| compound | space group | system | theory | remark | result |
|---|---|---|---|---|---|
| CsMnICl₆ | C2 | - | r2SCAN+U+rVV10 | - | Mn magnetic moment 3.72 μ_B; I magnetic moment -0.30 μ_B |
| LiPaNSe | R3̄m | - | r²SCAN | - | conduction-band effective mass 4.40 m0 |
| Mg₄TeSe₂S | P4̄m2 | H interstitial defect | HSE | - | (+/-) level relative to the valence band maximum 1.23 eV; (+/-) level's depth below the conduction band minimum 1.63 eV |
| monoclinic GeAs | C2/m | - | r2SCAN with spin–orbit coupling | The undoped crystal's own electrons and holes change the coefficient by 10 μV/K or more up to 10¹⁹ per cm³ at 900 K, and the second set's often at heavier doping and lower temperature too. Those values hang on the gap, and on giving electrons and holes the same relaxation time. r2SCAN usually makes a gap too narrow. HSE06 gives these bands a gap of 0.93 eV | S_undoped(600 K) with DOS scattering -411 μV/K; S_undoped(900 K) with DOS scattering -140 μV/K |
| K₃Ho₂YSe₆ | C2/m | - | r2SCAN+rVV10 shifted to the HSE06 gap | 4f levels left out | absorption threshold for vertical transitions at α = 1 μm⁻¹ 3.59 eV; calculated blueshift of the absorption onset from the bandgap 0.85 eV; absorption threshold for vertical transitions at α = 10 μm⁻¹ 3.68 eV; direct contribution to the absorption coefficient at 589 nm 0.00 per μm; ideal PCE at 0.5 μm absorber thickness (direct transitions only) 0.7 % |
| Sn₂OF₅ | C2/m | at 300 K | r²SCAN | - | phonon thermal conductivity 1.3 W m-1 K-1; phonon thermal conductivity of the isotopically pure crystal 1.3 W m-1 K-1; phonon thermal conductivity κph in grains of size 100 nm 1.2 W m-1 K-1; phonon thermal diffusivity 0.55 mm²/s; volumetric heat capacity at constant volume 2.41 MJ/(m³ K); heat-capacity-weighted phonon–phonon linewidth in per cent of frequency 4.1 |
| (100)-oriented LaInF₆ surface | Fm3̄m | top layer F, then LaInF₄, from the bulk band edges | r²SCAN | - | conduction band minimum below the vacuum level 3.9 eV |
| β-CdC₂O₄ | - | at 300 K | r²SCAN | - | phonon thermal conductivity 3.5 W m-1 K-1; phonon thermal conductivity κph in grains of size 100 nm 2.7 W m-1 K-1; volumetric heat capacity at constant volume 2.16 MJ/(m³ K) |